| crystal | symmetry | case | functional | remark | result | experiment |
|---|---|---|---|---|---|---|
| tetragonal Ti4Fe3Pd | P4/mmm, no. 123 | - | DFT-r2SCAN | - | permittivity at 633 nm (ε1) -2.4; permittivity at 633 nm (ε2) 19 | - |
| rhombohedral Bi2CrInO6 | R3, no. 146 | - | DFT-r2SCAN | - | net magnetic moment 0.30 μB per atom | - |
| orthorhombic YCu4Al | Cmmm, no. 65 | - | DFT-r2SCAN | - | plasma frequency 6.00 eV; rms Fermi velocity 6.69 ×10⁵ m/s; resistivity times mean free path 9.63 ×10⁻¹⁶ Ω m²; lowest plasma frequency 5.34 eV; highest plasma frequency 6.45 eV; resistivity times mean free path along best axis 8.46 ×10⁻¹⁶ Ω m² | - |
| monoclinic LiVO3 | C2/c, no. 15 | - | DFT-r2SCAN | - | density 3.02 g/cm³; energy above competing phases -4 meV/atom; cohesive energy 5.47 eV/atom | density 3.0005 g/cm³ (monoclinic) |
| tetragonal Hf2ZrPt4Sb4 | I-42m, no. 121 | - | DFT-r2SCAN | - | computed least direct gap slope with log volume -0.59 eV; hydrostatic bulk modulus 126 GPa | - |
| tetragonal ZnGa2S4 | P-42m, no. 111 | evaluated at temperature T = 300 K | DFT-r2SCAN | - | lattice thermal conductivity within one 100 nm grain (a) 8.0 W/(m K); lattice thermal conductivity within one 100 nm grain (b) 8.0 W/(m K); lattice thermal conductivity within one 100 nm grain (c) 5.6 W/(m K) | - |
| monoclinic Ba2CeYO6 | P21/c, no. 14 | - | DFT-r2SCAN | - | field gradient Vzz (Ba) -6.75 ×10²¹ V/m²; field gradient's asymmetry (Ba) 0.12; quadrupole coupling size (Ba) 38.5 MHz; highest NQR line (Ba) 19.3 MHz; field gradient Vzz (Y) -1.30 ×10²¹ V/m²; field gradient's asymmetry (Y) 0.92 | - |
| Nb3S4 | C2/m | - | DFT-r2SCAN | - | states at the Fermi level per eV per atom of its element (Nb 4d) 0.30; states at the Fermi level per eV per atom of its element (S 3p) 0.047 | - |
| a-Al2Si2O7 in contact with InP | - | - | dielectric-dependent PBE0 | a learned potential made the glass; this method failed its lab check | computed insulator gap 8.555 eV | - |
| rhombohedral BaGeF6 | R-3m, no. 166 | Y atom occupying a Ba lattice site (Y_{Ba}) | DFT-HSE06 | - | transition level above valence band (+1/-1) 5.98 eV; transition level below conduction band (+1/-1) 2.59 eV | - |
| orthorhombic Nd2Te3 | Pnma, no. 62 | - | r2SCAN-L | - | formation energy -1.66 eV per atom | Nd2Te3 (phase not stated): formation enthalpy -190 kcal/mol (298 K) |
| hexagonal Ba2Ge5Si3O18 | P-6, no. 174 | - | DFT-r2SCAN | - | electron Frohlich coupling 2.75; electron polaron binding 152 meV; electron polaron mass 0.86 m_e; mean longitudinal polar phonon 53 meV | - |
| orthorhombic NaBeMnSe3 | Cmcm, no. 63 | - | DFT-r2SCAN | - | states at the Fermi level 0.23 per eV per atom | - |
| orthorhombic CaZrO3 | Pnma, no. 62 | (100) slab, terminated by 2 O over CaO | DFT-r2SCAN | - | outer atoms move out from slab middle (O) -0.29 Å | - |
| tetragonal Pd5AuP | P4/mmm, no. 123 | - | DFT-r2SCAN | - | unscreened plasma energy of free electrons 4.17 eV; least unscreened plasma energy over polarisations 3.57 eV; plasmonic quality −ε1/ε2 at 633 nm 0.26; sunlight absorbed by an opaque piece 38 %; daylight through a 10 nm film 27 %; width of hyperbolic range 0.00 eV | - |
| α-Cs2CdI4 | - | - | r2SCAN+rVV10 | - | highest vibration at Γ, without the longitudinal shift 160 cm⁻¹; strongest Raman line between 120 and 400 cm⁻¹ 122 cm⁻¹; scattering efficiency of the strongest Raman line between 120 and 400 cm⁻¹ 287.7 10⁻⁹ per cm and steradian; share of the strongest Raman line between 120 and 400 cm⁻¹ in the spectrum's area 37 %; scattering efficiency of all the Raman lines between 120 and 400 cm⁻¹, longitudinal ones aside 369.7 10⁻⁹ per cm and steradian | - |
| ScBiSbInO6 | R3 | at 8 GPa | SevenNet-0 (machine-learned potential) | - | volume 13.2 Å³ per atom | - |
| cubic TiIrCoAl | F-43m, no. 216 | fixed HfIrCoAl cell | DFT-HSE06 | - | computed band gap 0.00 eV | - |
| trigonal CaHfTeO6 | P-31c, no. 163 | - | DFT-HSE06 | - | electronic permittivity 3.32; refractive index 1.82; birefringence 0.206; reflectance below the gap 0.085; electronic polarisability 12.7 Å³ per formula unit | - |
| ScN | P63/mmc | no spin | r2SCAN+rVV10 | - | formation energy -2.17 eV per atom | ScN (Fm-3m): formation enthalpy -284.5 kJ/mol (single crystal, 298 K) |
| ZnInAlTe4 | I-4 | - | r2SCAN+rVV10 | - | volume 32.1 Å³ per atom | - |
| triclinic C12H7ClFN3 | P-1, no. 2 | - | r2SCAN+rVV10 | - | electrons per atom (filled shells, C 2p) 2.7; band centre from the valence band top (filled shells, C 2p) -5.32 eV; electrons per atom (filled shells, H 1s) 0.7; band centre from the valence band top (filled shells, H 1s) -6.43 eV; electrons per atom (filled shells, N 2p) 3.4; band centre from the valence band top (filled shells, N 2p) -4.98 eV | - |
| CuAu-I-type MnPt | - | - | DFT-r2SCAN | - | formation energy -0.76 eV per atom | - |
| tetragonal Ca2AgAu3Sn4 | P-4m2, no. 115 | - | DFT-r2SCAN | - | mean Bader basin volume (Ca) 15.9 Å³; mean Bader basin volume (Ag) 22.4 Å³; mean Bader basin volume (Au) 29.2 Å³; mean Bader basin volume (Sn) 25.0 Å³ | - |